Within r²SCAN, monoclinic Cu2(SeO3)2·H2O (space group P21/c) is found to have a hole effective mass at 2° from the c axis of 2.9 m_e, a hole effective mass along [010] of 27 m_e and an effective mass of holes at 2° to the bc-plane normal of 30 m_e.
AuSn3Se2 (space group P-3m1) (elements: metals) was studied in r2SCAN+rVV10, where its minimum anti-site pair energy equals 1.01 eV.